LaGaSn (space group P3m1) by r²SCAN → position of the reflectivity dip 570 nm, R at the reflectance dip 48 %
CaGa₈Ni₄ (space group I4/mmm, tetragonal) by r²SCAN → position of the reflectivity dip 550 nm, R at the reflectance dip 49 %